Calculated properties

r2SCAN+U predicts that Gd5Co2O12 (P1, no. 1) has a cell volume of 246.0 Å³ and a number of formula units Z of 1.
DFT (r2SCAN) predicts that Pt9Ga3B4 (P-62c, no. 190) has a cell volume (32 atoms) of 431.7 Å³.
DFT (r2SCAN) predicts that Sc2Rh4ZnIn (R-3m, no. 166) has a cell volume (hexagonal axes) of 374.0 Å³ and a number of atoms in the cell of 24.
r2SCAN+rVV10 gives RbScS2 (R-3m, no. 166) a cell volume (hexagonal axes) of 287.8 Å³, a number of formula units Z of 3 and a volume per atom of 23.98 Å³.
DFT (r2SCAN) gives KBaLaF6 (P-6, no. 174) a cell volume (Z = 1) of 147.1 Å³.
PET-MAD-S 1.6 (machine-learned potential) gives hcp Cd (P63/mmc) (remark: doubtful: it relaxed to a cell whose proportions differ from the given one's by over 8%) a cell volume (2 atoms) of 44.54 Å³.
DFT-PBEsol predicts that IrAlO4 (Cmmm, no. 65) has a cell volume (12 atoms) of 117.9 Å³.
SCAN+rVV10 predicts that wurtzite CdSe (P6_3mc, no. 186) has a cell volume (4 atoms) of 113.6 Å³.
MS-PBEl predicts that HfNbSnC (P-3m1, no. 164) has a cell volume (8 atoms) of 131.6 Å³ and a volume per atom of 16.45 Å³.
DFT-PBEsol predicts that zinc-blende Si0.5Ge0.5 has a cell volume (8 atoms) of 170.0 Å³.
DFT-PBEsol gives V2Cu3Zn (P4/mmm, no. 123) a cell volume of 72.96 Å³ and a number of atoms in the cell of 6.
DFT (r2SCAN) gives Dy2PbN (P6_3/mmc, no. 194) a cell volume of 168.4 Å³, a number of formula units Z of 2 and a volume per atom of 21.05 Å³.
DFT (r2SCAN) predicts that Y2WC2Se2 (I4/mmm, no. 139) has a cell volume (Z = 2) of 252.8 Å³ and a volume per atom of 18.06 Å³.
PET-OMat-S (machine-learned potential) predicts that Fe7Co (Im-3m) has a cell volume (16 atoms) of 183.7 Å³.
DFT-PBEsol gives SrNb2O5 (I41/amd) a cell volume (Z = 4) of 392.3 Å³.
DFT (r2SCAN) gives BaNiZn2 (Cmcm, no. 63) a cell volume of 344.3 Å³ and a number of formula units Z of 4.
PET-MAD-S 1.6 (machine-learned potential) gives Y8IrZn2 (C2/m, no. 12) a cell volume of 580.4 Å³, a number of atoms in the cell of 22 and a volume per atom of 26.38 Å³.
MACE-MPA-0+D3(BJ) (machine-learned potential) predicts that MgCdO2 (P-4m2, no. 115) has a cell volume of 56.34 Å³ and a number of formula units Z of 1.
DFT (r2SCAN) gives YPd6O8 (Fm-3m, no. 225) a cell volume of 882.0 Å³ and a number of formula units Z of 4.
DFT (r2SCAN) predicts that LaMnGe (P4/nmm) (remark: doubtful: it relaxed to a cell whose proportions differ from the given one's by over 8%) has a cell volume (Z = 2) of 138.3 Å³ and a volume per atom of 23.06 Å³.
hybrid DFT (HSE06) predicts that K2CoPt2S4 (C2/m) has a cell volume of 428.2 Å³ and a number of formula units Z of 2.
DFT (r2SCAN) gives Cu6SnGe (Pmm2, no. 25) a cell volume of 105.8 Å³ and a number of formula units Z of 1.
PET-OMat-S (machine-learned potential) predicts that Ca2Co3PdGe2P2 (C2) has a cell volume (Z = 2) of 319.2 Å³ and a volume per atom of 15.96 Å³.
SOGGA predicts that AlN (F-43m, no. 216) has a cell volume of 83.59 Å³ and a number of formula units Z of 4.
PET-OMat-S (machine-learned potential) gives L21 Rh2FeSn a cell volume of 245.6 Å³ and a number of atoms in the cell of 16.
MACE-MPA-0 (machine-learned potential) predicts that ordered Ge0.5Si0.5O2 (P-42_1m, no. 113) has a cell volume of 106.4 Å³ and a number of atoms in the cell of 12.
PET-OMat-S (machine-learned potential) predicts that BaAl4 (I4/mmm, no. 139) has a cell volume (Z = 2) of 237.6 Å³.
r2SCAN+rVV10 gives Rb3Sn4Br12 (Im-3, no. 204) a cell volume of 1434 Å³ and a number of formula units Z of 2.
PBE0-1/3 gives BaCa2PSb (P4mm) a cell volume (5 atoms) of 190.6 Å³.
DFT-PBE predicts that YPb (Pm-3m, no. 221) has a cell volume (Z = 1) of 57.96 Å³.
DFT-PBEsol gives Zn4Pd2GaAl (P-6m2, no. 187) a cell volume of 121.6 Å³, a number of formula units Z of 1 and a volume per atom of 15.20 Å³.
DFT-PBEsol gives La6InPbGe (P-6, no. 174) a cell volume (9 atoms) of 278.5 Å³.